| formula | symmetry | method | energy above the hull (EAH) [meV atom⁻¹] | atomisation energy per atom [eV per atom] | density of states at the Fermi level [per eV per atom] | band-structure Sommerfeld coefficient γ_band [mJ/(mol K²)] | ρ [g/cm^3] |
|---|---|---|---|---|---|---|---|
| CuLa6Zn5 | Immm, orthorhombic | r²SCAN | 12 | 3.19 | 0.92 | 26.2 | 6.49 |
| CrMnN2 | I-42d, tetragonal | r²SCAN | 98 | 4.70 | 0.14 | 1.28 | 5.07 |